We ran r2SCAN+rVV10 on AgCuZnSiTe4 (I-4) and found that its calculated bandgap energy is 0.46 eV.